Calculated properties

Ag2IrSc4Zn (space group #166) by DFT (r2SCAN) → cell volume (hexagonal axes) 447.9 Å³, number of atoms in the cell 24
Cs2Mo3Sb3 (space group #187) by r²SCAN+rVV10 → unit cell volume (16 atoms) 513.6 Å³, volume per atom 32.10 Å³
AlPt2Y (space group #225) by DFT-PBE → volume of the conventional unit cell 291.7 Å³, number of formula units Z 4
KPaPdTe3 (space group #63) by r²SCAN+rVV10 → unit-cell volume 734.6 Å³, number of formula units Z 4, volume per atom 30.61 Å³
Mn3As (space group P4/nmm) by r²SCAN+rVV10 → conventional cell volume (Z = 4) 241.9 Å³
antifluorite Li2S (space group Fm-3m) by SevenNet-l3i5 (machine-learned potential) → cell volume V (12 atoms) 187.5 Å³
wurtzite-derived Mg2N3Sb by SevenNet-0 (machine-learned potential) → volume of the unit cell (24 atoms) 336.0 Å³, volume per atom 14.00 Å³
hexagonal Pd2Ge (space group P-62m) by optB86b-vdW → conventional cell volume (Z = 3) 135.4 Å³
BiCePd6 (space group #225) by DFT (r2SCAN) → volume of the conventional unit cell 561.6 Å³, number of formula units Z 4
CN2Ta3 (space group #8) by DFT-PBEsol → conventional cell volume (Z = 4) 275.6 Å³
BaSrCaZn3 (space group Amm2) by DFT (r2SCAN) → unit cell volume (24 atoms) 770.6 Å³
MoSi8VW2 (space group #65) by r²SCAN+SOC → unit cell volume (24 atoms) 316.4 Å³
Al3C3Y (space group #160) by DFT (r2SCAN) → volume of the unit cell (hexagonal axes) 264.2 Å³, number of atoms in the cell 21, volume per atom 12.58 Å³
CaH3Li (space group #167) by DFT (r2SCAN) → volume of the unit cell (hexagonal axes) 291.6 Å³, number of formula units Z 6
Co2Mn (space group #164) by DFT-PBE → volume of the conventional unit cell 31.46 Å³, number of formula units Z 1, volume per atom 10.49 Å³
tetragonal barium peroxide (space group #139) by r²SCAN+rVV10 → cell volume 98.16 Å³, number of atoms in the cell 6
Cd5S3Te2 (space group #44) by PET-OMat-S (machine-learned potential) → unit-cell volume 596.4 Å³, number of atoms in the cell 20
beta-brass (CuZn) by DFT (r2SCAN) → unit cell volume 25.01 Å³, number of atoms in the cell 2
C17H13F3O5S (space group #2) by CHGNet 0.3.0+D3(BJ) (machine-learned potential) → unit-cell volume (78 atoms) 764.8 Å³, volume per atom 9.806 Å³
AuIn2 (space group Fm-3m) by DFT-PBEsol → unit-cell volume 279.7 Å³, number of atoms in the cell 12
As2Nb3P2Ta (space group #8) by MACE-MPA-0 (machine-learned potential) → cell volume V 264.0 Å³, number of formula units Z 2
CF4 (carbon tetrafluoride) (space group #15) by PET-OMat-S+D3(BJ) (machine-learned potential) → cell volume V 276.1 Å³, number of atoms in the cell 20, volume per atom 13.81 Å³
Cr3S6Ti2 (space group #148) by DFT (r2SCAN) → cell volume (hexagonal axes) 544.2 Å³, number of formula units Z 3, volume per atom 16.49 Å³
GeO6SiSn (space group #149) by rigid-ion Morse (force field) → conventional cell volume 89.13 Å³, number of atoms in the cell 9